Computed values

At the r2SCAN+rVV10 level, a tungsten(110) coating on rock salt-structured barium oxide (001) shows an interlayer distance at the interface of 2.38 Å.
According to r2SCAN+rVV10, Pt(001) on Ta2O5(100) (B-type pentoxide structure) has an interlayer distance at the interface of 1.94 Å.
At the r2SCAN+rVV10 level, a silver(111) coating on Si-ended X1 oxyorthosilicate-structured lanthanum oxyorthosilicate (010) shows an interlayer distance at the interface of 2.09 Å.
According to r2SCAN+rVV10, a cadmium(0001) coating on hafnium oxide (001) (tetragonal zirconia type) has an interlayer distance at the interface of 2.68 Å.
At the r2SCAN+rVV10 level, a rhodium(001) coating on scheelite-structured YLF(101) shows an interlayer distance at the interface of 2.14 Å.
According to r2SCAN+rVV10, NiAl(110) on LaAlO3(10−10) (rhombohedral perovskite structure) has an interlayer distance at the interface of 1.74 Å.
According to r2SCAN+rVV10, TiN(001) on Y2O3(110) (bixbyite structure) has an interlayer distance at the interface of 2.19 Å.
At the r2SCAN+rVV10 level, CuAu(101) on TiO2-ended BaTiO3(001) (cubic perovskite structure) shows an interlayer distance at the interface of 2.24 Å.
At the r2SCAN+rVV10 level, a nickel(111) coating on valentinite-structured antimony trioxide (100) shows an interlayer distance at the interface of 2.05 Å.
At the r2SCAN+rVV10 level, Pb(111) on ZrO2-ended BaZrO3(001) (cubic perovskite structure) shows an interlayer distance at the interface of 2.94 Å.
At the r2SCAN+rVV10 level, a platinum(111) coating on zirconia(210) (polar orthorhombic hafnia type) shows an interlayer distance at the interface of 2.00 Å.
According to r2SCAN+rVV10, the tantalum nitride (100)/ML bismuth selenide contact (remark: the sheet didn't stay whole) has an equilibrium interlayer distance d$_{eq}$ of 2.57 Å, a WF of the contact of 3.15 eV and a shift of the vacuum level caused by the 2D overlayer of 1.73 eV.
At the r2SCAN+rVV10 level, Ta(110) on Al2O3(100) (β-gallia structure) shows an interlayer distance at the interface of 2.43 Å.
At the r2SCAN+rVV10 level, Au(111) on BaO-ended BaZrO3(001) (cubic perovskite structure) shows an interlayer distance at the interface of 2.97 Å.
According to r2SCAN+rVV10, a lead(111) coating on rutile-structured iridium oxide (110) has an interlayer distance at the interface of 1.63 Å.
At the r2SCAN+rVV10 level, Li(110) on Sr-ended SrHfO3(010) (orthorhombic perovskite structure) shows an interlayer distance at the interface of 2.61 Å.